Simulation summary

| Compound | Space group | System | Functional | Remark | Result | lab value |
|---|---|---|---|---|---|---|
| IrAsS | P213 | on the lattice of IrSbS | r2SCAN+D3(BJ) | - | lowest optical phonon at the zone centre (negative if imaginary) 110.9 cm⁻¹; mean electronic relative permittivity 15.15; long-wavelength refractive index (mean over directions) 3.892; birefringence (extraordinary less ordinary index) 0.000 | - |
| monoclinic CaGa₃Ge | Cm | - | r²SCAN | - | bulk modulus 56 GPa | - |
| orthorhombic Cu₂SnTe₃(010)/tetragonal AgInS₂(101) interface | - | - | r2SCAN+rVV10 | - | shortest distance across 2.29 Å; interface dipole -0.635 eV | - |
| cubic Co₈N | Fm3̄m | - | r2SCAN + spin-orbit coupling | - | orbital moments (spins along a, N) -0.003 μB | - |
| KPaSe4 | Cmme | - | r2SCAN+rVV10 | - | mean Bader basin volume (K) 22.5 Å³; mean Bader basin volume (Pa) 19.5 Å³; mean Bader basin volume (Se) 31.4 Å³ | - |
| hexagonal Ca₄Ta₂O₉ | P6₃/m | - | HSE | - | theoretical least direct gap 6.28 eV; theoretical band gap with spin-orbit coupling 6.13 eV; theoretical least direct gap with spin-orbit coupling 6.23 eV | - |
| amorphous Ba39Al33Si18B10 oxynitride with 34% N | - | - | r2SCAN+rVV10 | a learned potential made the glass | electronic dielectric constant 3.37; static dielectric constant 12.6 | - |
| V25O32 | P1 | - | r2SCAN+U | - | net moment 0.00 μB/atom | - |
| non-crystalline silicon aluminum oxynitride (Si₀.₇Al₀.₃O₁.₃₄₅N₀.₃₃₆) | - | - | r2SCAN with HSE06's shift | a learned potential made the glass | theoretical Tauc gap 5.688 eV; refractive index at 633 nm 1.596 | - |
| orthorhombic ordered Hf₀.₅Zr₀.₃₇₅Ti₀.₁₂₅ | Pmm2 | - | r²SCAN | - | states at Fermi level with spin-orbit coupling 0.98 per eV per atom; cohesive energy with spin-orbit coupling 5.66 eV/atom | - |
| hexagonal Nb₄GaSiC₂ | P6̄m2 | - | r²SCAN | - | reflectance (450 nm) 49 %; reflectance (550 nm) 48 %; reflectance (633 nm) 53 %; reflectance (650 nm) 53 % | - |
| monoclinic ordered Na₁.₅Li₀.₅US₃ | C2/m | - | r²SCAN | - | spin polarisation of current 100 % | - |
| tetragonal Hf₄TaN₄ | I4/m | Ca at infinite dilution | r²SCAN | - | heat of solution of Ca 0.62 eV; heat of solution of Ca at saturation 0.94 eV; change of volume by one atom of Ca 3.4 Å³ | - |
| ScIr6Al5 | Immm | - | r²SCAN | - | elastic constant (C11) 403 GPa; elastic constant (C12) 174 GPa; elastic constant (C13) 136 GPa; elastic constant (C22) 358 GPa; elastic constant (C23) 170 GPa; elastic constant (C33) 409 GPa | - |
| orthorhombic platinum disulfide | Pbca | - | r2SCAN+rVV10 | - | density 7.19 g/cm³ | PtS2 (hexagonal, P-3m1): density 7.66 g/cm³ (powder) |
| tetragonal MnCo₃ | P4/mmm | - | GGA-PBEsol | doubtful | lattice constant a 2.798 Å; lattice constant c 11.20 Å; mean distance from the Mn site to its 8 nearest neighbours 2.434 Å | - |
| monoclinic KIBr | C2/m | - | r2SCAN+rVV10 | - | field gradient Vzz (K) 0.95 ×10²¹ V/m²; field gradient's asymmetry (K) 0.27; quadrupole coupling size (K) 1.39 MHz; highest NQR line (K) 0.705 MHz; field gradient Vzz (I) 123 ×10²¹ V/m²; field gradient's asymmetry (I) 0.01 | - |
| orthorhombic FeNbTe₂ | Pmna | - | r2SCAN+rVV10 | - | net moment 0.52 μB/atom | - |
| antiperovskite tetracobalt nitride | - | - | GGA-PBEsol | - | electron phonon coupling lambda (carriers by spin, minority) 1.51; transport electron phonon coupling (carriers by spin, minority) 1.64 | - |
| rhombohedral SrRh₂PdGa₄ | R3̄m | - | r²SCAN | - | states at the Fermi level per eV per atom of its element (Sr 4d) 0.42; states at the Fermi level per eV per atom of its element (Rh 4d) 0.54; states at the Fermi level per eV per atom of its element (Pd 4d) 0.21; states at the Fermi level per eV per atom of its element (Ga 4s) 0.039; states at the Fermi level per eV per atom of its element (Ga 4p) 0.33 | - |
| tetragonal Y₃Ni₄B₄N₃ | I4/mmm | - | r²SCAN | - | resistivity times mean free path along worst axis 15.7 ×10⁻¹⁶ Ω m² | - |
| tetragonal CuCd₂F₆ | P4₂/mnm | - | r2SCAN+U | - | nearest neighbours (Cu–F) 1.93 Å; nearest neighbours (Cd–F) 2.16 Å | - |
| orthorhombic Au₂(SeO₃)₂(SeO₄) | Cmc2₁ | Si_Se defect | the study of a defect (r2SCAN+rVV10, along one configuration coordinate) | - | width of the defect's emission band at half its height, at 300 K 0.32 eV; defect's Huang-Rhys factor 3.8 | - |
| rhombohedral PtTe | R3̄m | Ge_Pt defect, 1/14 substitution | rev-vdW-DF2 | - | density of states within about 0.4 eV of the Fermi level 0.480 states/eV per atom | - |
| CrVMoO6 | P42nm | - | r2SCAN+U | - | effective density of valence states at 300 K 8.2e+20 per cm³; distance to the next valence band of its spin 0.00 eV; distance to the valence top of the other spin 0.84 eV | - |
| monoclinic La₂BeO₄ | P2₁/c | - | HSEsol | - | theoretical least direct gap 5.53 eV; theoretical band gap with spin-orbit coupling 5.50 eV; density 6.75 g/cm³; energy above competing phases 14 meV/atom | - |
| trigonal AuInTe | P3m1 | - | r2SCAN+rVV10 | - | band centre from the Fermi level (filled shells, Te 5s) -11.25 eV; electrons per atom (filled shells, Te 5p) 4.3; band centre from the Fermi level (filled shells, Te 5p) -2.96 eV | - |
| rhombohedral Pt₂CuSn₄ | R3̄m | (101̄4) surface plane | r²SCAN | - | work function 4.42 eV | - |
| rhombohedral Rb₃Be₂F₈ | R3̄m | - | HSE | - | sizes of the largest moments within atomic spheres (F) 0.17 μB | - |
| trigonal TiPt₃Zn₂ | P3̄m1 | - | r²SCAN | - | states at Fermi level with spin-orbit coupling 0.55 per eV per atom; cohesive energy with spin-orbit coupling 4.54 eV/atom | - |
| tetragonal Li₄OI₂ | I4/mmm | in the unit cell of Li₄OBr₂ | LDA | - | lowest optical phonon at the zone centre (negative if imaginary) 91.92 cm⁻¹; mean electronic relative permittivity 4.980; long-wavelength refractive index (mean over directions) 2.232; birefringence (extraordinary less ordinary index) -0.001 | - |
| tetragonal LaNiRhGe₂ | P4/nmm | - | r²SCAN | - | volume 17.7 Å³/atom | - |